We ran DFT-r2SCAN on O4 Rh1 Ru1 (Cmmm, no. 65) and found that its unit cell volume is 124.8 Å³ and its number of formula units Z is 2.
When As4 Ho3 O16 Tl1 (P-4m2, no. 115) is calculated with r2SCAN+rVV10, the unit cell volume (24 atoms) is 307.2 Å³ and the volume per atom is 12.80 Å³.
When Cr1 Ga3 Sr1 (P2$_{1}$/m, no. 11) is calculated with DFT-PBE, the cell volume V (10 atoms) is 214.8 Å³.
When BaSrAlTaO6 (P4/nmm) is calculated with DFT-r2SCAN, the unit-cell volume (20 atoms) is 244.8 Å³ and the volume per atom is 12.24 Å³.
We ran DFT-r2SCAN on Ca1 Cu1 N1 (Cmcm, no. 63) and found that its unit cell volume is 204.2 Å³, its number of formula units Z is 4 and its volume per atom is 17.02 Å³.
We ran DFT-r2SCAN on Ag3 In6 Sr2 (P-62m, no. 189) and found that its conventional cell volume (11 atoms) is 289.8 Å³.
We ran MEAM (force field) on FeSi-type PdAl and found that its cell volume (Z = 4) is 108.5 Å³.
We ran DFT-r2SCAN on Pb3Se2Te (P-3m1) and found that its cell volume V (6 atoms) is 185.8 Å³.